[r²SCAN] orthorhombic Al9Ni4Y11 (No. 65): r2SCAN square-wire resistivity ρ (w = 8 nm, T = 300 K) = 34.1 micro-ohm cm